{"formula": "Zn3Sr2Si", "sg": "Fmmm, no. 69", "xc": "r2SCAN meta-GGA", "cell volume (48 atoms) [Å³]": 1171}
{"formula": "Co6MoNb", "sg": "P4/mmm, no. 123", "xc": "r2SCAN meta-GGA", "cell volume (Z = 1) [Å³]": 94.63}
{"formula": "AgBaSi", "sg": "P6_3/mmc, no. 194", "xc": "AM05", "cell volume [Å³]": 162.2, "number of atoms in the cell": 6}
{"formula": "Ga2InN3", "sg": "Cm, no. 8", "xc": "PET-MAD-S 1.6+D3(BJ) (machine-learned potential)", "cell volume (Z = 4) [Å³]": 302.5}
{"formula": "CaNi2O4", "sg": "Fddd", "xc": "HSE06 hybrid DFT", "cell volume (Z = 8) [Å³]": 605.4}
{"formula": "La2Ba3Ge2Se4", "sg": "R-3m, no. 166", "xc": "r2SCAN+rVV10", "cell volume (hexagonal axes, Z = 3) [Å³]": 1021, "volume per atom [Å³]": 30.94}
{"formula": "PtFe7", "sg": "I4/mmm, no. 139", "xc": "r2SCAN meta-GGA", "cell volume [Å³]": 197.0, "number of atoms in the cell": 16, "volume per atom [Å³]": 12.31}
{"formula": "BaHfZr5Pb", "sg": "Cmcm", "xc": "r2SCAN meta-GGA", "cell volume (Z = 4) [Å³]": 874.6}
{"formula": "TaH", "sg": "Cccm, no. 66", "xc": "PET-OMAD-S (machine-learned potential)", "cell volume [Å³]": 80.06, "number of atoms in the cell": 8}
{"formula": "GeSiC2", "sg": "P-4m2, no. 115", "xc": "DFT (PBEsol)", "cell volume [Å³]": 44.32, "number of formula units Z": 1}
{"formula": "TlMgSc2", "sg": "Fm-3m, no. 225", "xc": "DFT (PBEsol)", "cell volume [Å³]": 351.2, "number of atoms in the cell": 16}
{"formula": "Al3IrY10", "sg": "P6_3/mmc, no. 194", "xc": "r2SCAN meta-GGA", "cell volume [Å³]": 774.8, "number of formula units Z": 2}
{"formula": "NiMg6LiO8", "sg": "I4/mmm, no. 139", "xc": "r2SCAN+U", "cell volume [Å³]": 290.2, "number of atoms in the cell": 32}
{"formula": "Zr2Ga5Te2", "sg": "I4/mmm", "xc": "r2SCAN+rVV10", "cell volume (18 atoms) [Å³]": 367.7, "volume per atom [Å³]": 20.43}
{"formula": "TiSrO2Se", "sg": "Pmm2, no. 25", "xc": "vdW-DF-cx", "cell volume (Z = 1) [Å³]": 87.41}
{"formula": "Pd14PtFe", "sg": "Amm2, no. 38", "xc": "DFT (PBEsol)", "cell volume [Å³]": 463.4, "number of formula units Z": 2}